{"formula": "tetragonal Fe3Co", "sg": "I4/mmm, tetragonal", "xc": "r²SCAN", "total spin moment per formula unit [μB]": 9.77}
{"formula": "rhombohedral Fe4NiGa2", "sg": "R-3m, rhombohedral", "xc": "LDA", "remark": "other calculations of this phase find no net moment", "total magnetic moment [μB/formula unit]": 8.09}
{"formula": "tetragonal Hf3Sc3Mn2Ru4", "sg": "I4/mmm, tetragonal", "xc": "PBEsol", "remark": "another spin order may be lower", "total spin moment [μB per formula unit]": 3.43}
{"formula": "tetragonal RhCo3", "sg": "P4/mmm, tetragonal", "xc": "OFR2", "remark": "another spin order may be lower", "total magnetic moment [μB per formula unit]": 5.86}